Computed values

Hf4ZrCu [P4/mmm] was studied in MACE-MPA-0 (machine-learned potential), where its compression modulus equals 105 GPa. Ba2Ca4SeTe5 [C2/m] was studied in PET-OMAD-S+D3(BJ) (machine-learned potential), where its compression modulus equals 41 GPa.